Q: What does r2SCAN meta-GGA give for La3Pt4P2 (C2/m)?
A: The formation energy is -1.4 eV per atom.

Task: estimate the r2SCAN meta-GGA result for Bi2MgS4 (C2/m).
Answer: strongest infrared line 96 cm-1, strongest infrared line's intensity 741 km/mol, total infrared intensity 4509 km/mol and highest polar longitudinal frequency 347 cm-1